Formula  Symmetry  Theory  Result
SnWO5  I4mm, No. 107  PET-OMat-S (machine-learned potential)  unit-cell volume 269.6 Å³; number of atoms in the cell 14
LaSb  P6_3/mmc, No. 194  r2SCAN meta-GGA  conventional cell volume (Z = 2) 173.6 Å³
Ta5NbMo6  Immm  r2SCAN meta-GGA  cell volume 400.5 Å³; number of formula units Z 2
K2MnZnF6  P4/mmm, No. 123  PBE+U  unit cell volume (Z = 1) 148.0 Å³
PbSO4  Cmcm  DFT (PBE)  conventional cell volume (Z = 4) 405.4 Å³
RbCu4PoS2  P4/mmm, No. 123  r2SCAN meta-GGA  cell volume (Z = 1) 161.0 Å³; volume per atom 20.13 Å³
C14H12N2Se4  P-1, No. 2  rVV10  unit-cell volume (32 atoms) 356.8 Å³
VMo3S7Se  Cm  r2SCAN+D3(BJ)  volume of the unit cell 430.7 Å³; number of formula units Z 2